First-principles data

| compound | space group | expt. | method | result |
|---|---|---|---|---|
| LaCo2B6 | Immm | - | r2SCAN | hull distance 113 meV/atom; cohesion energy 6.01 eV per atom; electronic density of states at the Fermi level N(E$_F$) 0.30 per eV per atom; band-structure Sommerfeld coefficient γ$_{band}$ 6.30 mJ/(mol K²); density 6.41 g/cm3 |
| NiCrTi$_2$ | P4/mmm, no. 123 | - | r2SCAN | hull distance 36 meV/atom; cohesion energy 4.55 eV per atom; electronic density of states at the Fermi level N(E$_F$) 0.85 per eV per atom; band-structure Sommerfeld coefficient γ$_{band}$ 7.96 mJ/(mol K²); density 6.25 g/cm3 |
| D019 Mg$_3$Y | - | - | r2SCAN | hull distance 9 meV/atom; cohesion energy 2.40 eV per atom; electronic density of states at the Fermi level N(E$_F$) 0.77 per eV per atom; band-structure Sommerfeld coefficient γ$_{band}$ 7.24 mJ/(mol K²); density 2.68 g/cm3 |
| CuRuO3 | Im-3 | - | r2SCAN | hull distance 94 meV/atom; cohesion energy 4.67 eV per atom; electronic density of states at the Fermi level N(E$_F$) 0.25 per eV per atom; band-structure Sommerfeld coefficient γ$_{band}$ 2.95 mJ/(mol K²); density 7.05 g/cm3 |
| SnPd$_9$V$_2$ | P4/mmm, no. 123 | - | r2SCAN | hull distance 7 meV/atom; cohesion energy 4.47 eV per atom; electronic density of states at the Fermi level N(E$_F$) 0.39 per eV per atom; band-structure Sommerfeld coefficient γ$_{band}$ 11.2 mJ/(mol K²); density 10.82 g/cm3; energy of formation including the spin-orbit interaction -0.343 eV per atom |
| NbAgAu2 | P4/mmm | - | r2SCAN | hull distance 19 meV/atom; cohesion energy 4.15 eV per atom; electronic density of states at the Fermi level N(E$_F$) 0.59 per eV per atom; band-structure Sommerfeld coefficient γ$_{band}$ 5.56 mJ/(mol K²); density 14.21 g/cm3; energy of formation including the spin-orbit interaction -0.133 eV per atom |
| MoCrPt6 | P4/mmm | - | r2SCAN | hull distance 25 meV/atom; cohesion energy 5.70 eV per atom; electronic density of states at the Fermi level N(E$_F$) 0.71 per eV per atom; band-structure Sommerfeld coefficient γ$_{band}$ 13.44 mJ/(mol K²); density 18.12 g/cm3; energy of formation including the spin-orbit interaction -0.289 eV per atom |
| Ba3Ca2Mg3 | Immm | - | r2SCAN | hull distance 44 meV/atom; cohesion energy 1.96 eV per atom; electronic density of states at the Fermi level N(E$_F$) 0.76 per eV per atom; band-structure Sommerfeld coefficient γ$_{band}$ 14.40 mJ/(mol K²); density 2.75 g/cm3 |
| Pd$_{14}$TaMg | P4/mmm, no. 123 | - | r2SCAN | hull distance 29 meV/atom; cohesion energy 4.48 eV per atom; electronic density of states at the Fermi level N(E$_F$) 0.82 per eV per atom; band-structure Sommerfeld coefficient γ$_{band}$ 30.9 mJ/(mol K²); density 11.68 g/cm3; energy of formation including the spin-orbit interaction -0.283 eV per atom |
| Sn$_4$Rh$_2$La | Pnma, no. 62 | - | r2SCAN | hull distance 0.0 meV/atom; cohesion energy 4.66 eV per atom; electronic density of states at the Fermi level N(E$_F$) 0.31 per eV per atom; band-structure Sommerfeld coefficient γ$_{band}$ 5.18 mJ/(mol K²); density 8.93 g/cm3; energy of formation including the spin-orbit interaction -0.676 eV per atom |
| Zn$_6$Ag$_6$Ca | Immm, no. 71 | - | r2SCAN | hull distance 0.0 meV/atom; cohesion energy 2.32 eV per atom; electronic density of states at the Fermi level N(E$_F$) 0.30 per eV per atom; band-structure Sommerfeld coefficient γ$_{band}$ 9.4 mJ/(mol K²); density 8.26 g/cm3 |
| GaZnPtRh | F$\bar{4}$3m, no. 216 | - | r2SCAN | hull distance 53 meV/atom; cohesion energy 4.50 eV per atom; electronic density of states at the Fermi level N(E$_F$) 0.61 per eV per atom; band-structure Sommerfeld coefficient γ$_{band}$ 5.76 mJ/(mol K²); density 13 g/cm3; energy of formation including the spin-orbit interaction -0.621 eV per atom |
| GaPt$_2$ | Fm$\bar{3}$m, no. 225 | - | r2SCAN | hull distance 14 meV/atom; cohesion energy 5.30 eV per atom; electronic density of states at the Fermi level N(E$_F$) 0.34 per eV per atom; band-structure Sommerfeld coefficient γ$_{band}$ 2.40 mJ/(mol K²); density 15.53 g/cm3; energy of formation including the spin-orbit interaction -0.516 eV per atom |
| La3N2Br | P63/mmc | - | r2SCAN | hull distance 0.0 meV/atom; cohesion energy 5.43 eV per atom; electronic density of states at the Fermi level N(E$_F$) 0.41 per eV per atom; band-structure Sommerfeld coefficient γ$_{band}$ 5.76 mJ/(mol K²); density 6.64 g/cm3 |
| AgAuIn2 | Amm2 | - | r2SCAN | hull distance 92 meV/atom; cohesion energy 2.91 eV per atom; electronic density of states at the Fermi level N(E$_F$) 0.30 per eV per atom; band-structure Sommerfeld coefficient γ$_{band}$ 2.80 mJ/(mol K²); density 10.52 g/cm3; energy of formation including the spin-orbit interaction -0.143 eV per atom |
| NaSr3PdO6 | R-3c | - | r2SCAN | hull distance 0.0 meV/atom; cohesion energy 4.64 eV per atom; electronic density of states at the Fermi level N(E$_F$) 0.41 per eV per atom; band-structure Sommerfeld coefficient γ$_{band}$ 10.7 mJ/(mol K²); density 5.29 g/cm3 |
| RhBaOF$_4$ | Pbcm, no. 57 | - | r2SCAN | hull distance 0.0 meV/atom; cohesion energy 4.66 eV per atom; electronic density of states at the Fermi level N(E$_F$) 0.11 per eV per atom; band-structure Sommerfeld coefficient γ$_{band}$ 1.82 mJ/(mol K²); density 5.59 g/cm3 |
| Pd$_2$MgCa$_2$ | P4/mbm, no. 127 | - | r2SCAN | hull distance 65 meV/atom; cohesion energy 3.41 eV per atom; electronic density of states at the Fermi level N(E$_F$) 0.40 per eV per atom; band-structure Sommerfeld coefficient γ$_{band}$ 4.75 mJ/(mol K²); density 4.63 g/cm3 |
| HfZrBi | P4/nmm | - | r2SCAN | hull distance 46 meV/atom; cohesion energy 5.06 eV per atom; electronic density of states at the Fermi level N(E$_F$) 0.70 per eV per atom; band-structure Sommerfeld coefficient γ$_{band}$ 4.95 mJ/(mol K²); density 11.29 g/cm3; energy of formation including the spin-orbit interaction -0.250 eV per atom |
| RhPd2Ag | R-3m | - | r2SCAN | hull distance 78 meV/atom; cohesion energy 4.09 eV per atom; electronic density of states at the Fermi level N(E$_F$) 0.98 per eV per atom; band-structure Sommerfeld coefficient γ$_{band}$ 9.28 mJ/(mol K²); density 11.54 g/cm3 |
| Ti$_2$HfC$_3$ | P$\bar{3}$m1, no. 164 | - | r2SCAN | hull distance 43 meV/atom; cohesion energy 7.40 eV per atom; electronic density of states at the Fermi level N(E$_F$) 0.13 per eV per atom; band-structure Sommerfeld coefficient γ$_{band}$ 1.86 mJ/(mol K²); density 7.85 g/cm3; energy of formation including the spin-orbit interaction -0.973 eV per atom |
| RhMn$_5$ | Amm2, no. 38 | - | r2SCAN | hull distance 37 meV/atom; cohesion energy 3.78 eV per atom; electronic density of states at the Fermi level N(E$_F$) 0.63 per eV per atom; band-structure Sommerfeld coefficient γ$_{band}$ 8.94 mJ/(mol K²); density 7.33 g/cm3 |
| ZnBaSb$_2$ | I4/mmm, no. 139 | density = 6.12 g/cm³ (SrZnBi2 type, single crystal, X-ray density, X-ray diffraction) | r2SCAN+rVV10 | hull distance 7 meV/atom; cohesion energy 3.12 eV per atom; electronic density of states at the Fermi level N(E$_F$) 0.13 per eV per atom; band-structure Sommerfeld coefficient γ$_{band}$ 1.20 mJ/(mol K²); density 6.23 g/cm3; energy of formation including the spin-orbit interaction -0.751 eV per atom |
| ZnCu$_4$Ti | F$\bar{4}$3m, no. 216 | - | r2SCAN | hull distance 58 meV/atom; cohesion energy 3.69 eV per atom; electronic density of states at the Fermi level N(E$_F$) 0.26 per eV per atom; band-structure Sommerfeld coefficient γ$_{band}$ 3.66 mJ/(mol K²); density 7.95 g/cm3 |